DFT results

[r²SCAN] monoclinic Co6NbTe3 [P21/m, No. 11] (remark: the magnetic order is undecided): total magnetic moment per formula unit = 3.16 μB
[LDA] orthorhombic RhWO5 [Pmma, No. 51]: total magnetic moment = 0.00 μB per formula unit
[r²SCAN] cubic Ta6InSn [Pm-3, No. 200]: total spin moment = 0.00 μB per formula unit
[r²SCAN] orthorhombic ZrNiAs [Pnma, No. 62]: total magnetic moment = 0.00 μB per formula unit
[GGA-PBEsol] orthorhombic Mn2CuAl [Pmmm, No. 47] (remark: another spin order may be lower): net magnetic moment = 5.45 μB per formula unit
[r²SCAN] tetragonal LaCrSiN [P4/nmm, No. 129]: net moment m per formula unit = 0.00 μ_B
[LDA] rhombohedral Ni6CoCu2In6 [R-3, No. 148] (remark: another spin order may be lower): net moment = 2.21 μB/formula unit
[r²SCAN] monoclinic Al3F11 [P21/c, No. 14]: magnetic moment = 0.00 μB/formula unit
[r2SCAN+rVV10] CsAgZrTe3 [Cmcm]: net magnetic moment = 0.00 μB/formula unit
[r2SCAN+rVV10] orthorhombic SrLuAgTe3 [Cmcm, No. 63]: total magnetic moment = 0.00 μB per formula unit
[PBEsol+SOC] CuAl2-type FeGe2 (remark: other calculations of this phase find no net moment): total spin moment = 1.21 μB per formula unit
[r2SCAN+U] cubic PbMnO3 [Fd-3m, No. 227]: magnetic moment = 2.74 μB per formula unit